{"formula": "C4H7O2N", "sg": "P21", "xc": "r2SCAN+rVV10", "nearest neighbours (H–N) [Å]": 1.04, "nearest neighbours (C–H) [Å]": 1.09, "nearest neighbours (C–O) [Å]": 1.26}
{"formula": "Fe9(PO4)8", "sg": "P-1", "xc": "r2SCAN+U", "nearest neighbours (P–O) [Å]": 1.50, "nearest neighbours (Fe–O) [Å]": 1.83}